We ran DFT (PBEsol) on ScCr₂Te₄ (space group #12) and found that its mean density of states in a window of roughly ±0.2 eV centred on EF is 0.538 states/eV per atom, its spin polarisation in the vicinity of the Fermi level is 46.84 %, its modulus of rigidity (Hill average) is 29.89 GPa, its Young's modulus (Voigt–Reuss–Hill average) is 74.25 GPa, its maximum spin magnetic moment on a single atom is 3.227 μB and its ν_VRH is 0.242. We ran DFT (r2SCAN) on a slab cut parallel to the (100) plane of BaTiNiAs₂ (about 12 Å thick, with Hf for the outermost Ti) and found that its mean density of states in a window of roughly ±0.2 eV centred on EF is 0.249 states/eV per atom, its spin polarisation in the vicinity of the Fermi level is -6.29 % and its maximum spin magnetic moment on a single atom is 0.386 μB.